Simulation summary

Within r2SCAN, Cd2Hg4S3Se3 (space group P3m1) (+1.2% biaxial strain in the (0001) plane) is found to have an out-of-plane strain ε$_⊥$ for the (0001) orientation of -1.082 %. Within r2SCAN, In$_3$GaPAs$_3$ (space group P3m1) (+0.75% (0001) biaxial strain) is found to have an out-of-plane strain ε$_⊥$ for the (0001) orientation of -0.353 %. TeP$_2$O$_6$F$_2$ (space group P$\bar{3}$) (+1% (0001) biaxial strain) was studied in HSE06+D3, where its out-of-plane strain ε$_⊥$ for the (0001) orientation equals -1.217 %. MgYIr$_2$Ga$_2$ (space group P$\bar{3}$m1) (+1% (0001) biaxial strain) was studied in r2SCAN, where its out-of-plane strain ε$_⊥$ for the (0001) orientation equals -0.966 %.